Computed values

| crystal | symmetry | functional | Fermi-level density of states [per eV per atom] |
|---|---|---|---|
| AlAu3Sn | #12 | r²SCAN | 0.36 |